First-principles data

Within r²SCAN + SOC, electrons in Mg2ZnO3 in P-3m1 is found to have a Seebeck coefficient at 300 K and a carrier concentration of 1e+18 cm⁻³ of -355 uV/K, a Seebeck coefficient at 300 K and a carrier concentration of 1e+19 cm⁻³ of -170 uV/K and a Seebeck coefficient at 300 K and a carrier concentration of 1e+20 cm⁻³ of -48 uV/K.
Mobile electrons in cubic Tl3NbS4 in I-43m, #217 was studied in r²SCAN + SOC, where its Seebeck coefficient at 300 K and a carrier concentration of 1e+18 cm⁻³ equals -488 uV/K, its Seebeck coefficient at 300 K and a carrier concentration of 1e+19 cm⁻³ equals -294 uV/K, its Seebeck coefficient at 300 K and a carrier concentration of 1e+20 cm⁻³ equals -124 uV/K and its Seebeck coefficient at 300 K and a carrier concentration of 1e+21 cm⁻³ equals -67 uV/K.
Within HSE06 + SOC, holes in costibite cobalt antimony sulfide is found to have a Seebeck coefficient at 300 K and a carrier concentration of 1e+18 cm⁻³ of 458 uV/K, a Seebeck coefficient at 300 K and a carrier concentration of 1e+19 cm⁻³ of 266 uV/K, a Seebeck coefficient at 300 K and a carrier concentration of 1e+20 cm⁻³ of 106 uV/K and a Seebeck coefficient at 300 K and a carrier concentration of 1e+21 cm⁻³ of 25 uV/K.
Holes in orthorhombic Y2SeS2 in Immm, #71 was studied in r²SCAN + SOC, where its Seebeck coefficient at 300 K and a carrier concentration of 1e+18 cm⁻³ equals 554 uV/K, its Seebeck coefficient at 300 K and a carrier concentration of 1e+19 cm⁻³ equals 358 uV/K, its Seebeck coefficient at 300 K and a carrier concentration of 1e+20 cm⁻³ equals 176 uV/K and its Seebeck coefficient at 300 K and a carrier concentration of 1e+21 cm⁻³ equals 62 uV/K.
Holes in tetragonal CuCd2GaTe4 in I-42m, #121 was studied in HSE06 + SOC, where its Seebeck coefficient at 300 K and a carrier concentration of 1e+18 cm⁻³ equals 417 uV/K, its Seebeck coefficient at 300 K and a carrier concentration of 1e+19 cm⁻³ equals 241 uV/K, its Seebeck coefficient at 300 K and a carrier concentration of 1e+20 cm⁻³ equals 102 uV/K and its Seebeck coefficient at 300 K and a carrier concentration of 1e+21 cm⁻³ equals 28 uV/K.
Mobile electrons in tetragonal SrCa2BN3 in P4/mmm, #123 was studied in r²SCAN + SOC (remark: The undoped crystal's own electrons and holes change the coefficient by 10 μV/K or more up to 10¹⁸ per cm³ at 600 K and up to 10¹⁹ at 900 K, and the second set's often at heavier doping and lower temperature too. Those values hang on the gap, and on giving electrons and holes the same relaxation time. r2SCAN usually makes a gap too narrow. HSE06 gives these bands a gap of 0.87 eV), where its Seebeck coefficient at 300 K and a carrier concentration of 1e+18 cm⁻³ equals -375 uV/K, its Seebeck coefficient at 300 K and a carrier concentration of 1e+19 cm⁻³ equals -188 uV/K and its Seebeck coefficient at 300 K and a carrier concentration of 1e+20 cm⁻³ equals -57 uV/K.
Holes in Cu2MgTiSe4 in I-42m was studied in HSE06 + SOC, where its Seebeck coefficient at 300 K and a carrier concentration of 1e+18 cm⁻³ equals 667 uV/K, its Seebeck coefficient at 300 K and a carrier concentration of 1e+19 cm⁻³ equals 469 uV/K, its Seebeck coefficient at 300 K and a carrier concentration of 1e+20 cm⁻³ equals 279 uV/K and its Seebeck coefficient at 300 K and a carrier concentration of 1e+21 cm⁻³ equals 122 uV/K.
Holes in SnNb3S6 in P63/mcm was studied in r²SCAN + SOC (remark: The undoped crystal's own electrons and holes change the coefficient by 10 μV/K or more up to 10²¹ per cm³ at 300 K, up to 10²¹ at 600 K and up to 10²¹ at 900 K, and the second set's often at heavier doping and lower temperature too. Those values hang on the overlap, and on giving electrons and holes the same relaxation time. r2SCAN can close a real gap. HSE06 gives these bands no gap), where its Seebeck coefficient at 300 K and a carrier concentration of 1e+18 cm⁻³ equals 14 uV/K, its Seebeck coefficient at 300 K and a carrier concentration of 1e+19 cm⁻³ equals 14 uV/K, its Seebeck coefficient at 300 K and a carrier concentration of 1e+20 cm⁻³ equals 14 uV/K and its Seebeck coefficient at 300 K and a carrier concentration of 1e+21 cm⁻³ equals 12 uV/K.